Computed values

Ti8V [I4/mmm] by PBEsol → volume of the conventional unit cell 290.2 Å³, number of formula units Z 2